According to r2SCAN+rVV10, InTeBr in P21/c, No. 14 has a crystallographic density Dx of 5.14 g/cm3, a ΔE vs. competing phases of -10 meV atom⁻¹ and a cohesive energy of the solid of 2.90 eV atom⁻¹. According to r2SCAN meta-GGA, K3Cl2F5 in P-3m1, No. 164 has an ε∞ (r2SCAN) of 1.99. According to r2SCAN+rVV10, NaAuSc2O4 in P-3m1 has a crystallographic density Dx of 6.18 g/cm3, a ΔE vs. competing phases of 33 meV atom⁻¹ and a cohesive energy of the solid of 5.90 eV atom⁻¹. According to PBEsol, quasi-harmonic to first order, Pd2SbTe in P-6m2, No. 187 has an αL (directional mean, 300 K, PBEsol) of 12.1 ppm/K, an average linear thermal expansion coefficient from 300 to 1000 K calculated with PBEsol of 12.4 ppm/K, a Grüneisen γ (PBEsol, 300 K) of 2.14 and an αV BT (300 K, PBEsol) of 4.23 MPa/K. At the RPBE level, Hf2Ti5Al13 in Pmmm, No. 47 (compare: mixture) shows a volume V from the Hammer–Hansen–Nørskov functional (RPBE) of 16.92 Å3/atom and an energy of formation E_f at the RPBE level of -0.407 eV atom⁻¹. At the HSE06 hybrid DFT level, K4NaAlS4 in I222, No. 23 shows a heat of formation of -1.33 eV atom⁻¹. At the GGA-PBEsol level, rock-salt calcium sulphide in Fm-3m, No. 225 shows a hole conductivity effective mass (directional harmonic mean) of 0.473 mₑ, a GH of 42.14 GPa, an isotropic Young's modulus in the Voigt–Reuss–Hill (VRH) scheme of 103.0 GPa, an elastic stiffness c11 of 139.2 GPa and an elastic stiffness c12 of 23.12 GPa. At the r2SCAN meta-GGA level, Ba4ZrO6 in R-3c (temperature: 300) shows a phonon thermal conductivity κph in the direction where it is highest, from the Boltzmann equation with r2SCAN at room temperature of 2.63 W m⁻¹ K⁻¹, an isotope-pure κph at room temperature, averaged over directions (BTE, r2SCAN) of 2.05 W m⁻¹ K⁻¹, a Γ_4ph/Γ_total of heat-carrying phonons at room temperature (r2SCAN, BTE) of 10 % and a mean free path above which phonons carry half of the heat at room temperature (Boltzmann transport, r²SCAN) of 11.5 nm.